Calculated properties

Formula; Space group; Case; Theory; Remark; Result
HfO2; Pca21; Al on Hf's site next to F on O's site; r2SCAN; the host may rearrange around Al_Hf–F_O(+2); (+/2+) level relative to the valence band maximum -0.23 eV
YMnBi₂; P6₃/mmc; -; r2SCAN; -; "crystal density 8.38 g cm⁻³; energy relative to competing phases 69 meV/atom; cohesive energy per atom 3.50 eV atom⁻¹; electronic density of states at the Fermi level N(E_F) 0.15 per eV per atom"
amorphous Ge30P10Se60; -; -; r2SCAN+rVV10; a learned potential made the glass; volumetric mass density 4.09 g cm⁻³
Ac2HfO2N2; I4/mmm; -; r2SCAN; -; E(VB) − E(VB−1) 0.00 eV
MnFe₃P₂; Pm; -; r2SCAN; -; "average Bader charge of Mn 0.82 e; average Bader charge of Fe 0.36 e; average Bader charge of P -0.95 e"
Li₂EuGeSe₄; I4̄2m; -; r2SCAN; -; "density of states effective mass for electrons 0.50 m_0; effective density of states in the conduction band at room temperature 8.9e+18 cm⁻³; CB1–CB2 separation within the CBM spin channel 1.07 eV; density-of-states mass m_d* for holes 33 m_0; N_V (300 K) 4.8e+21 cm⁻³; splitting between the top valence band and the next same-spin band 0.00 eV"
Y4SiBiSe2; P2/m; -; r2SCAN+rVV10; -; "reflectance at 450 nm 34 %; reflectance at 550 nm 35 %; reflectance at 633 nm 37 %; reflectance at 650 nm 37 %"
C₆H₁₄N₈O₁₀S; C2/c; -; r2SCAN+rVV10 shifted to the HSE06 gap; -; "photon energy hν at the 1 per micron onset of direct absorption 4.52 eV; calculated onset–gap separation (E_onset − E_gap) 0.14 eV; photon energy hν at the 10 per micron onset of direct absorption 4.53 eV; direct contribution to the absorption coefficient at 589 nm 0.00 per μm; photovoltaic efficiency limit of a 0.5 μm film from direct optical transitions 0.0 %"
YPtAu₂; Cmcm; -; r2SCAN; -; "occupation n_4d per Y atom 2.0; band center ε_4d − E_F of occupied Y states -3.15 eV; occupation n_5d per Pt atom 9.2; band center ε_5d − E_F of occupied Pt states -3.03 eV; occupation n_5d per Au atom 9.7; band center ε_5d − E_F of occupied Au states -4.55 eV"
AuInGa₂; P2₁/m; -; r2SCAN; -; "volume-normalised absorption cross-section of a small spherical particle in water over 400–700 nm 7.3 μm²/μm³; volume-normalised absorption cross-section of a small spherical particle in water over 700–1350 nm 2.2 μm²/μm³"
GaAl₂N₃; Cc; -; r2SCAN; -; Miller's delta 0.027 pm/V
Ho₃GaO₆; Cmc2₁; -; r2SCAN; -; "occupation n_5d per Ho atom 1.2; occupied Ho 5d band center relative to the valence band maximum -2.37 eV; occupation n_4s per Ga atom 0.5; occupied Ga 4s band center relative to the valence band maximum -5.19 eV; occupation n_4p per Ga atom 0.8; occupied Ga 4p band center relative to the valence band maximum -3.10 eV"
orthorhombic ScSi(010)/half-Heusler NbFeSb(110); -; -; r2SCAN+rVV10; this method failed a lab check: work of separation; work of separation W_sep 2.41 J m⁻²
Cu₂MgSiS₄; Pmn2₁; -; r2SCAN; -; "energy of the next band above the CBM at the same k-point, relative to the CBM 0.52 eV; smallest separation ΔE_min to the next band for near-edge hole states 0.10 eV; effective hole mass m_h* along the direction of smallest mass 0.62 m_0; maximum eigenvalue of the hole effective-mass tensor 4.00 m_0; absolute VBM offset between spin channels 0.00 eV; VB1–VB2 splitting at the VBM 0.14 eV"
Li₂LaSbSe₄; Imma; -; r2SCAN+rVV10; -; "V_zz(La) 1.36 ×10²¹ V/m²; quadrupole asymmetry parameter for lanthanum 0.57; abs(C_Q) for La 6.75 MHz; La NQR frequency ν_NQR (highest line) 1.40 MHz; V_zz(Sb) -1.24 ×10²¹ V/m²; quadrupole asymmetry parameter for antimony 0.37"
Pd₇Se₂; P2₁/c; -; r2SCAN+rVV10, from the optical spectrum; -; free-carrier plasma frequency ω_p 2.47 eV
cubic BP(110)/SiC(110) (F4̄3m) interface; -; -; HSE06; -; VBO (BP relative to SiC) 1.56 eV
Ca₂AlCrO₅; Ima2; -; r2SCAN+U; -; "mean phonon frequency ⟨ω⟩ for Ca atoms 221 cm-1; mean phonon frequency ⟨ω⟩ for Al atoms 481 cm-1; mean phonon frequency ⟨ω⟩ for Cr atoms 325 cm-1; mean phonon frequency ⟨ω⟩ for O atoms 440 cm-1"
D019 ZrNi₃; -; -; r2SCAN; -; "plasma frequency along the a axis 2.1 eV; ω_p (E ∥ c) 2.9 eV"
Dy₂OS₂; P2₁/c; missing O atom (VO); DD-RSH-CAM; "further charges may be stable; 4f levels left out"; "(+/2+) level relative to the valence band maximum 2.06 eV; (+/2+) level's depth below the conduction band minimum 1.90 eV; (0/+) level relative to the valence band maximum 2.83 eV; donor ionization energy (0/+) 1.13 eV"
Fr2Zr(PO4)2; P-3m1; -; r2SCAN; -; cell volume per atom 19.3 Å^3/atom
Tm₅Ni₂In₄; Pbam; -; r2SCAN; -; "average Bader charge of Tm 1.38 e; average Bader charge of Ni -1.37 e; average Bader charge of In -1.04 e"
CsPbF3; R3c; -; r2SCAN; -; "occupation n_2p per F atom 5.7; occupied F 2p band center relative to the valence band maximum -3.24 eV"
Sc₂Se₂S; C2/m; -; r2SCAN; -; "B/G 1.64; longitudinal elastic wave velocity (v_l) 5.01 km s⁻¹; speed of sound (transverse waves) 2.91 km s⁻¹; Debye velocity 3.23 km s⁻¹; T_Debye 334 K; κ_ph,min 0.73 W/(m K)"